{"compound": "ordered Ba0.5Ca0.5O2", "space_group": "P-1, #2", "method": "r2SCAN", "remark": "without LO-TO splitting", "highest Γ-point phonon frequency [cm⁻¹]": 930}
{"compound": "MnNiAs", "space_group": "Pnma, #62", "method": "r2SCAN", "formation energy per atom [eV atom⁻¹]": -0.40}
{"compound": "TaGa2Al", "space_group": "I4/mmm, #139", "method": "r2SCAN", "number of 5d electrons per tantalum atom in filled states": 4.5, "centroid of the occupied Ta 5d PDOS (E_F = 0) [eV]": -2.78, "number of 4s electrons per gallium atom in filled states": 0.9, "centroid of the occupied Ga 4s PDOS (E_F = 0) [eV]": -7.66, "number of 4p electrons per gallium atom in filled states": 2.2, "centroid of the occupied Ga 4p PDOS (E_F = 0) [eV]": -4.61}
{"compound": "W2MoS4Te2", "space_group": "Cm, #8", "system": "-1% uniaxial strain along [010]", "method": "r2SCAN+D3(BJ)", "conduction-band effective mass [m₀]": 0.64}
{"compound": "BaAgAu2Si", "space_group": "P4/mmm, #123", "method": "r2SCAN", "absorption cross section per unit volume of a small sphere in water from 400 to 700 nm [μm²/μm³]": 23, "absorption cross section per unit volume of a small sphere in water from 700 to 1350 nm [μm²/μm³]": 9.0}
{"compound": "half-Heusler TiPtGe", "system": "missing Ti atom, in the growth that favours it most", "method": "r2SCAN with HSE06 band edges", "ΔE_f(q = +1) with the Fermi energy at the VBM [eV]": 2.27, "ΔE_f(q = 0) with the Fermi energy at the VBM [eV]": 2.69, "ΔE_f(q = -1) with the Fermi energy at the VBM [eV]": 3.19, "ΔE_f(q = -2) with the Fermi energy at the VBM [eV]": 3.78, "ΔE_f(q = -3) with the Fermi energy at the VBM [eV]": 4.51, "ΔE_f(q = -4) with the Fermi energy at the VBM [eV]": 5.33}
{"compound": "ZnMnIn4Se8", "space_group": "P-4, #81", "method": "r2SCAN+rVV10", "mean Zn Bader volume [Å^3]": 14.9, "mean Mn Bader volume [Å^3]": 15.3, "mean In Bader volume [Å^3]": 20.8, "mean Se Bader volume [Å^3]": 33.5}
{"compound": "fluorite-type MnF2", "method": "HSE06", "computed minimum direct energy gap [eV]": 5.31, "experimental value": "MnF2 (rutile, P42/mnm): band gap = 9.0 eV"}
{"compound": "Li2GeO3", "space_group": "Cmc2_1, #36", "method": "r2SCAN", "rms displacement of O along the a axis at 298 K [Å]": 0.090, "square root of the b-axis mean-square displacement of O at 298 K [Å]": 0.086, "root-mean-square displacement of oxygen along the c axis at 298 K [Å]": 0.087}
{"compound": "Ni2Si(P2O7)2", "space_group": "C2/c", "system": "at 300 K", "method": "r2SCAN+U", "κ_ph [W m⁻¹ K⁻¹]": 3.1, "isotopically pure κ_ph [W m⁻¹ K⁻¹]": 3.1, "lattice thermal conductivity including grain-boundary scattering (100 nm grains) [W m⁻¹ K⁻¹]": 2.5, "lattice contribution to the thermal diffusivity [mm²/s]": 1.4, "constant-volume heat capacity [MJ/(m³ K)]": 2.20, "heat-capacity-weighted anharmonic linewidth (% of frequency)": 2.0}
{"compound": "BaSr4Au2O8", "space_group": "I4/mmm", "system": "La on Sr's site, in the growth that favours it most", "method": "r2SCAN with HSE06 band edges", "remark": "further charges may be stable", "ΔE_f(q = +1) with the Fermi energy at the VBM [eV]": -1.11, "ΔE_f(q = -1) with the Fermi energy at the VBM [eV]": 4.50}
{"compound": "C13H10FNO", "space_group": "P-1, #2", "method": "r2SCAN with spin–orbit coupling", "valence-band spin splitting [meV]": 0.00, "linear-in-k valence-band spin-splitting parameter [eV Å]": 0.00, "conduction-electron spin splitting [meV]": 0.00, "SOC-induced spin-splitting parameter α (conduction band) [eV Å]": 0.00}
{"compound": "PbAlO(BO3)", "space_group": "Pnma", "method": "r2SCAN", "ε(0)": 11.9}
{"compound": "Gd2O2(SeO4)", "space_group": "I-42m, #121", "method": "r2SCAN", "number of 2p electrons per oxygen atom in filled states": 4.9, "occupied O 2p band center relative to the valence band maximum [eV]": -1.97}
{"compound": "double perovskite La2MnTiO6", "method": "HSE06", "computed energy band gap [eV]": 3.08}
{"compound": "MnZnF4", "space_group": "P-1, #2", "method": "r2SCAN+rVV10", "remark": "not the ground state; doubtful: it includes the strain energy of another functional's geometry", "formation energy per atom [eV atom⁻¹]": -2.76}